Calculated properties

Formula & Symmetry & Theory & Result \\
\hline
Cs4SrU3O12 & Im-3m & DFT-r2SCAN & U-site field-gradient asymmetry parameter 0.00 \\
La2PtCu3Sn4 & P-4m2 & DFT-r2SCAN & La-site field-gradient asymmetry parameter 0.99; magnitude of the La quadrupole coupling constant 9.80 MHz; highest-frequency La NQR line 1.88 MHz \\
LiCuU2O2Se2 & P-4m2 & DFT-r2SCAN & Se-site field-gradient asymmetry parameter 0.84 \\
GaGeSb & P-3m1, trigonal & r2SCAN+rVV10 & Sb-site field-gradient asymmetry parameter 0.00; magnitude of the Sb quadrupole coupling constant 247 MHz; highest-frequency Sb NQR line 74.1 MHz \\
CsBeP & P4/nmm, tetragonal & r2SCAN+rVV10 & P-site field-gradient asymmetry parameter 0.00 \\
NaLiS & P4/nmm, tetragonal & DFT-r2SCAN & S-site field-gradient asymmetry parameter 0.00; magnitude of the S quadrupole coupling constant 1.42 MHz; highest-frequency S NQR line 0.711 MHz \\
CoIrAl2 & P4/mmm & DFT-r2SCAN & Co-site field-gradient asymmetry parameter 0.00; magnitude of the Co quadrupole coupling constant 6.69 MHz; highest-frequency Co NQR line 1.43 MHz; electric field gradient V$_{zz}$ at Al -1.04 ×10²¹ V/m²; Al-site field-gradient asymmetry parameter 0.84 \\
RuIr$_2$Ga$_4$ & I4/mmm, tetragonal & DFT-r2SCAN & Ru-site field-gradient asymmetry parameter 0.00; electric field gradient V$_{zz}$ at Ga 9.43 ×10²¹ V/m²; Ga-site field-gradient asymmetry parameter 0.10 \\
UIr$_2$Si$_2$ & I4/mmm, tetragonal & DFT-r2SCAN & Si-site field-gradient asymmetry parameter 0.00 \\
CoTi$_2$S$_4$ & Fd-3m, cubic & DFT-r2SCAN & S-site field-gradient asymmetry parameter 0.00; magnitude of the S quadrupole coupling constant 3.20 MHz; highest-frequency S NQR line 1.60 MHz \\
TaFe$_2$Pt & I-4m2, tetragonal & DFT-r2SCAN & Ta-site field-gradient asymmetry parameter 0.00 \\
ordered Ba$_{0.25}$Sr$_{0.75}$ & R-3m, rhombohedral & DFT-r2SCAN & Ba-site field-gradient asymmetry parameter 0.00; Sr-site field-gradient asymmetry parameter 0.92 \\
AgAu$_2$O$_4$ & I4$_1$/a, tetragonal & DFT-r2SCAN & Ag-site field-gradient asymmetry parameter 0.00; electric field gradient V$_{zz}$ at O -12.6 ×10²¹ V/m²; O-site field-gradient asymmetry parameter 0.51; magnitude of the O quadrupole coupling constant 7.79 MHz; highest-frequency O NQR line 2.23 MHz \\
Cu$_3$MoS$_4$ & P-43m, cubic & DFT-r2SCAN & S-site field-gradient asymmetry parameter 0.00; magnitude of the S quadrupole coupling constant 1.27 MHz; highest-frequency S NQR line 0.636 MHz \\
K$_2$LuIrO$_6$ & Fm-3m, cubic & DFT-r2SCAN & O-site field-gradient asymmetry parameter 0.05; magnitude of the O quadrupole coupling constant 4.09 MHz; highest-frequency O NQR line 1.23 MHz \\
LaIr$_2$B$_2$C & I4/mmm, tetragonal & DFT-r2SCAN & C-site field-gradient asymmetry parameter 0.00 \\
Ir$_2$HfAl & P4/mmm, tetragonal & DFT-r2SCAN & Hf-site field-gradient asymmetry parameter 0.00; electric field gradient V$_{zz}$ at Al -0.34 ×10²¹ V/m²; Al-site field-gradient asymmetry parameter 0.00 \\
Tl$_3$Co(NO$_2$)$_6$ & Fm-3, cubic & r2SCAN+U & O-site field-gradient asymmetry parameter 0.60; magnitude of the O quadrupole coupling constant 12.8 MHz; highest-frequency O NQR line 3.60 MHz \\